Calculations on fluorite cadmium(II) fluoride with r2SCAN meta-GGA yield a theoretical density of 6.39 g/cc and a cohesive energy of 3.44 eV atom⁻¹. In experiments on it, the density is 6.382 g/cm³ (293 K, given as specific gravity) and the cohesive energy is 3.32 eV per atom (heats of formation). With r2SCAN+rVV10, we obtain for Ca3NSb (space group Pm-3m, cubic) (with the lattice vectors of Ca3NBi) a me* of 0.21 mₑ. With r2SCAN+U+rVV10, we obtain for CuVOF5 (space group P4, tetragonal) a theoretical density of 3.57 g/cc and an energy relative to competing phases of 6 meV atom⁻¹. With PBE+D3(BJ), we obtain for CuPt-ordered GaAlAs2 (space group R3m) a me* of 0.06 mₑ. With GGA-PBEsol, we obtain for intermetallic Cu3Sn (space group P6_3/mmc, hexagonal) a phonon contribution to the basal-plane electrical resistivity at 300 K of 7.218 μΩ cm, a c-axis resistivity due to electron-phonon scattering at 300 K of 6.075 μΩ cm, an electron-phonon mass enhancement parameter λ of 0.288 and an electronic MFP λe (T = 300 K) of 15.00 nm. Experiment gives Cu3Sn (phase not stated) a resistivity of 8.9 μΩ cm and a resistivity of 8.93 μΩ cm (298 K). With r2SCAN meta-GGA, we obtain for Sr3O2(O2) (space group Cm, monoclinic) a theoretical density of 4.81 g/cc. Calculations on wurtzite cadmium selenide (pressurized to 4 GPa) with GGA-PBEsol yield a min. optical phonon freq. at Γ (imag. as negative) of 22.67 cm-1. Calculations on AcHO (space group P4_2/mmc, tetragonal) with the Bethe-Salpeter equation (on r2SCAN's bands) yield a BSE binding energy of the lowest singlet exciton of 0.326 eV, a first bright exciton energy above S1 of 0.000 meV, a total oscillator strength per unit volume of the lowest-energy bright exciton of 0.52 per nm³ and a f_osc (first bright exciton, optimal polarization) of 1.6 per nm³. Calculations on Zn4SeS3 (space group P-43m, cubic) with r2SCAN+rVV10 yield a net magnetic moment μ of 0.00 Bohr magnetons per atom. With r2SCAN meta-GGA, we obtain for Y2InAs (space group I41/amd) a theoretical density of 5.57 g/cc, an energy relative to competing phases of 257 meV atom⁻¹, a cohesive energy of 4.34 eV atom⁻¹ and a density of states at the Fermi energy of 0.68 per eV per atom. Calculations on potassium lanthanum oxide (KLaO2) (space group P6_3/mmc, hexagonal) with r2SCAN+rVV10 yield a theoretical density of 4.74 g/cc, an energy relative to competing phases of 10 meV atom⁻¹ and a cohesive energy of 5.61 eV atom⁻¹. When KLaO2 (α-NaFeO2 type, R-3m) is measured, the density is 4.68 g/cm³ (powder, directly measured, not X-ray density). With r2SCAN meta-GGA, we obtain for vanadium indium aluminum carbide (V4InAlC2) (space group P-6m2, hexagonal) a compression modulus of 174 GPa.